When RhCoP (space group P4/nmm, tetragonal) is calculated with r2SCAN, the ρ_calc is 8.49 g cm⁻³, the energy above the convex hull of competing phases is 52 meV atom⁻¹, the cohesive energy E_c is 5.12 eV per atom and the electronic density of states at the Fermi level N(E_F) is 0.37 per eV per atom.